[DFT-r2SCAN] Mg3Rh2Au (Cmmm): interband ε_2 at 3 eV = 9.7, interband ε_2 at 5 eV = 4.1